DFT (PBEsol) run on AgO₄VZn (I-4) finished: volume of the unit cell = 209.2 Å³, number of formula units Z = 2, volume per atom = 14.94 Å³
CHGNet 0.3.0 (machine-learned potential) run on LuO₃V perovskite finished: volume of the unit cell (Z = 4) = 225.0 Å³, volume per atom = 11.25 Å³